RuIr3 in I4/mmm; vdW-DF-cx; unit cell volume (Z = 2) 111.9 Å³
Sc2MoO5 in P21/c; r²SCAN; cell volume V 725.8 Å³; number of atoms in the cell 64
Ti3RuCN3 in P4mm; GFN1-xTB (tight binding); cell volume V 73.00 Å³; number of atoms in the cell 8; volume per atom 9.125 Å³
InAl in Cmmm; r²SCAN; unit cell volume (4 atoms) 84.86 Å³
SiSn in P-3m1; MACE-MPA-0 (machine-learned potential); volume of the unit cell 109.1 Å³; number of formula units Z 2; volume per atom 27.27 Å³
BaSrH3NSe6 in P-62c; r²SCAN; unit cell volume 561.2 Å³; number of formula units Z 2
FePt2Zn in I4/mmm; r²SCAN; conventional cell volume 112.8 Å³; number of atoms in the cell 8
GaAl5N5As in R3; PET-OMAD-S (machine-learned potential); unit cell volume (hexagonal axes) 440.2 Å³; number of formula units Z 3
ordered NbAs0.5P0.5 in Imm2; PET-OMAD-S (machine-learned potential); unit cell volume 131.1 Å³; number of atoms in the cell 8
Ra2Ba2O(O2)3 in Pmma; r2SCAN+rVV10; cell volume 396.7 Å³; number of formula units Z 2; volume per atom 18.03 Å³
InSc3O6 in Pm; PBE; unit cell volume 127.8 Å³; number of atoms in the cell 10
LaMn3B4O12 in R32; PBE+U; unit cell volume (hexagonal axes) 648.6 Å³; number of formula units Z 3
TiNb2C3 in C2/c; r²SCAN; unit cell volume (Z = 4) 261.6 Å³; volume per atom 10.90 Å³
Ta2W2Ti in P-1; r²SCAN; cell volume 84.02 Å³; number of formula units Z 1
Na2CrAs in Cmcm; r²SCAN; volume of the unit cell (16 atoms) 365.0 Å³
discandium trisulfide in C2/m; optB88-vdW; cell volume 416.9 Å³; number of atoms in the cell 20